When B4N2PSb (No. 8) (ε_biax = -3% in the (100) plane) is calculated with r²SCAN+rVV10, the volume is 11 Å³ per atom.